First-principles data

Crystal	Space group	Case	Method	Cell volume per atom [Å^3/atom]
AgCoF4	Cmmm, No. 65	-	r2SCAN+U	14
Bi3OS2I3	P31m, No. 157	-	r2SCAN+rVV10	31
Zr2Sn	P6_3/mmc, No. 194	-	optB88-vdW	22
Y4AsSb2Se	P2/m, No. 10	-	r2SCAN	27
Cu2Co2PtMn	P4/mmm, No. 123	-	MACE-MPA-0 (machine-learned potential)	13
Y6As5S	C2/m	+1% biaxial strain in the (001) plane	r2SCAN	24
GaAlAsP	R3m, No. 160	-	r2SCAN	22
CoReF6	R-3	-	r2SCAN+U	13